Calculated properties

compound; symmetry; system; functional; remark; result
SrCuSeF; P4/nmm; under biaxial strain of +1.5% in the (001) plane, other dimensions fixed; r2SCAN; -; "onset of strong absorption (10 per μm) 2.898 eV; reflectance at 589 nm 20.40 %; refractive index at 589 nm 2.641; extinction coefficient at 589 nm 0.120; refractive index at 193 nm 2.746; extinction coefficient at 193 nm 1.711"
PbSn2O6; Pbcn; (100)-oriented surface; r2SCAN; -; surface energy 1.4 J/m2
MgIn2SnAs4; I-42m; -; r2SCAN with spin–orbit coupling; The undoped crystal's own electrons and holes change the coefficient by 10 μV/K or more up to 10¹⁸ per cm³ at 600 K and up to 10¹⁹ at 900 K, and the second set's often at heavier doping and lower temperature too. Those values hang on the gap, and on giving electrons and holes the same relaxation time. r2SCAN usually makes a gap too narrow. HSE06 gives these bands a gap of 0.85 eV; "undoped Seebeck coefficient with scattering by density of states (300 K) -922 μV/K; undoped Seebeck coefficient with scattering by density of states (600 K) -442 μV/K; undoped Seebeck coefficient with scattering by density of states (900 K) -281 μV/K"
BaTeS3; Pnma; -; r2SCAN+rVV10; -; mean electron mass 0.95 m_e
Sr4MgAg; P4/mmm; -; MACE-MPA-0 (machine-learned potential); -; bulk modulus 18 GPa
CaRh2PdB; P4/mmm; -; r2SCAN; -; "site moments (Rh) 0.20 μB; site moments (Pd) 0.11 μB"
AlV2O4; I4_1/amd; (110)-oriented surface, terminated by half a layer of Al, with V2O4 beneath; r2SCAN; -; surface energy 1.9 J/m2
TaGe2; I4/mmm; -; r2SCAN; -; "absorption of a small sphere in water (400 to 700 nm) 9.2 μm²/μm³; absorption of a small sphere in water (700 to 1350 nm) 4.5 μm²/μm³"
MnRhSe2; Pmm2; -; r2SCAN+rVV10; -; "mean Bader charge (Mn) 0.99 e; mean Bader charge (Rh) -0.08 e; mean Bader charge (Se) -0.46 e"
Ba2CuUS5; Cmc2_1; -; r2SCAN+rVV10; -; "nearest neighbours (Cu–S) 2.27 Å; nearest neighbours (U–S) 2.54 Å; nearest neighbours (Ba–S) 3.00 Å"
V4NbB4; I4/m; -; r2SCAN; -; density of states within about 0.2 eV of the Fermi level 0.470 states/eV per atom
MgSe2O5; Pbcn; electrons as charge carriers; r2SCAN with spin–orbit coupling; -; "Seebeck coefficient at 600 K (doping 1e+18 per cm³) -619 μV/K; Seebeck coefficient at 600 K (doping 1e+19 per cm³) -421 μV/K; Seebeck coefficient at 600 K (doping 1e+20 per cm³) -228 μV/K; Seebeck coefficient at 600 K (doping 1e+21 per cm³) -70 μV/K"